Calculations on C4GePb5 (Cm) with HSE06 yield a unit cell volume of 410.3 Å³ and a number of atoms in the cell of 20. With PET-OMAD-S (machine-learned potential), we obtain for AsGa3NP (Imm2) a unit cell volume of 210.6 Å³ and a number of formula units Z of 2. Calculations on epsilon-FeSi-type NiSi with MACE-MPA-0 (machine-learned potential) yield a unit cell volume (Z = 4) of 89.61 Å³. With r2SCAN, we obtain for LiHTa2O6 (R3) a unit cell volume (hexagonal axes) of 288.5 Å³ and a number of atoms in the cell of 30. Calculations on MnFe6Ge2 (P-3m1) with r2SCAN yield a unit cell volume (Z = 1) of 108.6 Å³. Calculations on CrAs2 (C2/m) with PBEsol yield a unit cell volume (12 atoms) of 177.4 Å³. With BLYP+D3, we obtain for GaGePSe (P3m1) a unit cell volume of 96.95 Å³, a number of atoms in the cell of 4 and a volume per atom of 24.24 Å³. With HSE06, we obtain for Cd3HgSSe3 (Amm2) a unit cell volume (16 atoms) of 452.3 Å³. With HSE06, we obtain for Ca2GeS4 (Fddd) a unit cell volume of 1405 Å³, a number of atoms in the cell of 56 and a volume per atom of 25.09 Å³. Calculations on FeLi2MnO4 (I-4m2) with PBE yield a unit cell volume (Z = 2) of 143.3 Å³. Calculations on GdGe2MgPt (I-4m2) with SevenNet-l3i5 (machine-learned potential) yield a unit cell volume of 192.6 Å³ and a number of formula units Z of 2. Calculations on B2 AlNi (Pm-3m) with r2SCAN yield a unit cell volume of 23.47 Å³ and a number of atoms in the cell of 2.